Simulation summary

crystal; symmetry; theory; net moment per formula unit [μB]
dibismuth tritelluride; Fddd; DFT-PBE; 0.00